compound & space group & method & volume [Å³ per atom] \\
\hline
TaRhPd & I4mm & DFT (r2SCAN) & 15.6 \\
Zr2AgGa & P4/mmm & AM05 & 18.5 \\